DFT results

## monoclinic SnZrO₄ (C2/c)
GLLB-SC results
calculated bandgap: 5.89 eV

## monoclinic SnTa₂Hf (P2₁/m)
r2SCAN results
density of states at the Fermi level: 0.57 per eV per atom